DFT results

When orthorhombic osmium arsenide (OsAs4) (space group C222_1) is calculated with TASK, the harmonic average of the effective mass of holes over crystal directions is 0.454 m₀.

We ran GFN1-xTB (tight binding) on tetragonal Ag4Cl2IBr (space group I-4) and found that its harmonic average of the effective mass of holes over crystal directions is 1.261 m₀, its G_H is 6.21 GPa, its Hill-averaged Young's modulus is 17.69 GPa, its max. Γ phonon freq. (computed cell) is 204.7 cm-1, its mixing energy relative to Ag2ClBr and Ag2ClI in the I-42d structure is -0.711 meV/atom and its ν (Hill average) is 0.425.

When B5N2P2As (space group Cm) is calculated with GFN1-xTB (tight binding) (remark: doubtful), the harmonic average of the effective mass of holes over crystal directions is 0.342 m₀.

We ran r2SCAN meta-GGA on rhombohedral lanthanum scandium indium oxide (LaScIn2O6) (space group R-3) (remark: doubtful) and found that its harmonic average of the effective mass of holes over crystal directions is 2.282 m₀.

When orthorhombic Mg2Cd2SeTe3 (space group Amm2) is calculated with DFT (PBEsol), the harmonic average of the effective mass of holes over crystal directions is 0.288 m₀, the G_H is 13.16 GPa, the Hill-averaged Young's modulus is 35.62 GPa, the ν (Hill average) is 0.353 and the isotropic aggregate V_P is 3.488 km/s.

We ran DFT (PBEsol) on BaTiO3 (space group P3m1) and found that its harmonic average of the effective mass of holes over crystal directions is 3.638 m₀.

We ran r2SCAN+D3(BJ)-ATM on hexagonal intermetallic K2NaBi (space group P6_3/mmc) and found that its harmonic average of the effective mass of holes over crystal directions is 0.622 m₀.

We ran r2SCAN meta-GGA on BaLaO6I (space group P312) (on the lattice of BaLuO6I) and found that its harmonic average of the effective mass of holes over crystal directions is 1.526 m₀.

We ran r2SCAN+D3(BJ) on triclinic C18H18Cl2N2O2 (space group P-1) ((010) biaxial strain, ε_∥ = -3%, ε_⊥ = 0) and found that its harmonic average of the effective mass of holes over crystal directions is 2.635 m₀, its E(ε) − E(0) is 1.728 meV/atom and its average of the two in-plane principal stresses (tension taken as positive) is -1.093 GPa.

We ran LAK on Mg5STe4 (space group I-4m2) and found that its harmonic average of the effective mass of holes over crystal directions is 0.558 m₀.

We ran DFT-LDA on trigonal In4Ga2Se5S (space group P3m1) and found that its harmonic average of the effective mass of holes over crystal directions is 0.154 m₀.

We ran r2SCAN+D3(BJ) on tetragonal HgZnSi2P4 (space group I-4) and found that its harmonic average of the effective mass of holes over crystal directions is 0.516 m₀.

We ran TASK on tetragonal Ag2HfBr5I (space group I4mm) (remark: doubtful) and found that its harmonic average of the effective mass of holes over crystal directions is 1.238 m₀.

We ran GLLB-SC on O3-sodium cobalt oxide (+1% strain along the [1-100] axis, no transverse cell relaxation) (remark: doubtful) and found that its harmonic average of the effective mass of holes over crystal directions is 3.880 m₀.

We ran vdW-DF on tetragonal SrZnSi2N4 (space group I-4) and found that its harmonic average of the effective mass of holes over crystal directions is 1.711 m₀.

We ran AK13 on CdGa4P4Se (space group R3m) (on the lattice of CdGa4As4Se) and found that its harmonic average of the effective mass of holes over crystal directions is 0.298 m₀.